Simulation summary

crystal & space group & functional & result \\
\hline
IPZn$_{2}$ & P3m1, no. 156 & PET-OMAD-S (machine-learned potential) & unit cell volume (4 atoms) 100.2 Å³ \\
TaRuCu4 & F-43m & DFT-PBEsol & unit cell volume 297.4 Å³; number of formula units Z 4 \\
Zr6ScGa2N3 & C2/m & DFT-HSE06 & unit cell volume (Z = 2) 401.7 Å³; volume per atom 16.74 Å³ \\
intermetallic La$_{3}$Cu$_{3}$Bi$_{4}$ & I$\bar{4}$3d, no. 220 & MACE-MPA-0 (machine-learned potential) & unit cell volume (Z = 4) 1036 Å³; volume per atom 25.90 Å³ \\
intermetallic CoPt$_{2}$Cu$_{3}$ & Cmcm, no. 63 & SOGGA & unit cell volume (Z = 4) 300.0 Å³ \\
N$_{2}$OSr$_{4}$ & C2/m, no. 12 & r²SCAN+rVV10 & unit cell volume 302.3 Å³; number of atoms in the cell 14 \\
Heusler Cu$_{2}$InY & - & SevenNet-0 (machine-learned potential) & unit cell volume (Z = 4) 294.2 Å³; volume per atom 18.38 Å³ \\
MgZn2O3 & Cm & MACE-MPA-0 (machine-learned potential) & unit cell volume 295.5 Å³; number of atoms in the cell 24 \\
intermetallic NaYAu$_{2}$ & Cmcm, no. 63 & DFT-PBE & unit cell volume (Z = 4) 368.6 Å³ \\
calcium vanadium copper phosphide (Ca$_{3}$V$_{2}$Cu$_{2}$P$_{4}$) & P$\bar{3}$m1, no. 164 & DFT-r2SCAN & unit cell volume 202.6 Å³; number of atoms in the cell 11 \\
ZnO & P63mc & DFT-r2SCAN & unit cell volume 236.0 Å³; number of formula units Z 10 \\
magnesium ruthenium palladium germanide (Mg$_{3}$RuPd$_{2}$Ge$_{3}$) & P$\bar{6}$2m, no. 189 & DFT-PBEsol & unit cell volume (Z = 1) 142.8 Å³; volume per atom 15.87 Å³ \\
titanium ruthenium carbide (Ti$_{3}$Ru$_{3}$C$_{4}$) & P3m1, no. 156 & optPBE-vdW & unit cell volume 125.3 Å³; number of formula units Z 1 \\
Rb5AuP2 & P63/mmc & r²SCAN+rVV10 & unit cell volume (16 atoms) 566.9 Å³ \\
ordered La$_{4}$AlSbSe$_{0.5}$S$_{1.5}$ & C2/m, no. 12 & DFT-HSE06 & unit cell volume 955.2 Å³; number of atoms in the cell 32 \\
copper tin oxide (Cu$_{3}$SnO$_{4}$) & I4mm, no. 107 & r²SCAN+D3(BJ) & unit cell volume 225.4 Å³; number of atoms in the cell 16 \\